{"compound": "rhombohedral C1 Mo3 P2", "space_group": "R32", "method": "PET-OMAD-S (machine-learned potential)", "α_V/3 (300 K) [×10⁻⁶ K⁻¹]": 5.504, "Grüneisen γ(300 K)": 1.574, "heat capacity at constant pressure (300 K) [J/(mol K)]": 122.88, "S at 298.15 K [J/(mol K)]": 114.30}